Computed values

Task: estimate the r2SCAN+D4 result for C₆H₈O₂N₃Cl (space group P2₁/c).
Answer: unit cell volume (80 atoms) 784.8 Å³

Task: estimate the r2SCAN result for AlClO (space group Pmmn).
Answer: unit cell volume (6 atoms) 91.56 Å³

Q: What does PBEsol give for Pt₄Sb (space group I4/m)?
A: The unit cell volume (Z = 2) is 161.7 Å³.

Q: What does TM give for AlCo₂W (space group Fm3̄m) (remark: doubtful)?
A: The unit cell volume is 200.0 Å³ and the number of atoms in the cell is 16.

Task: estimate the PBEsol result for LiNa₂S₄Ta (space group P4̄2m).
Answer: unit cell volume (8 atoms) 284.9 Å³

Task: estimate the PBE result for wurtzite BeSe (space group P63mc).
Answer: unit cell volume 69.87 Å³ and number of atoms in the cell 4

Task: estimate the HSE06 result for BaCuGaSi₂ (space group I4̄m2).
Answer: unit cell volume (10 atoms) 199.0 Å³ and volume per atom 19.90 Å³

Task: estimate the r2SCAN result for Ir₂Sb₂Sr (space group C2/m).
Answer: unit cell volume 234.0 Å³, number of formula units Z 2 and volume per atom 23.40 Å³